Q: What does r2SCAN+rVV10 give for vanadocene (C10H10V)?
A: The V_zz(V) is 1.43 ×10²¹ V/m², the EFG asymmetry parameter η at the V site is 0.02, the V NQCC (absolute value) is 1.80 MHz and the maximum vanadium nuclear quadrupole resonance (NQR) frequency is 0.387 MHz.

Q: What does r2SCAN meta-GGA give for CoNi2PdTe6 (R3)?
A: The ⟨V_Bader⟩(Ni) is 12.8 Å³, the ⟨V_Bader⟩(Co) is 12.5 Å³, the ⟨V_Bader⟩(Pd) is 18.4 Å³ and the ⟨V_Bader⟩(Te) is 27.6 Å³.